Calculated properties

Compound, Space group, Functional, Remark, −ΔE_rxn with H2O(s) [eV per molecule]
U4As3N4, Amm2, DFT (r2SCAN), -, 1.06
UAs, R-3m, DFT (r2SCAN), -, 1.87
UB4, P4/mbm, DFT (r2SCAN), -, 1.68
tetragonal UGeAs, P4/nmm, DFT (r2SCAN), the crystal is unstable, 3.58
U2PN5, Cmc21, DFT (r2SCAN), the crystal is unstable, 2.22
trigonal U3ZrN4S2, P-3m1, DFT (r2SCAN), the crystal is unstable, 1.15
orthorhombic U2CuGa3, Pmm2, DFT (r2SCAN), the crystal is unstable, 4.40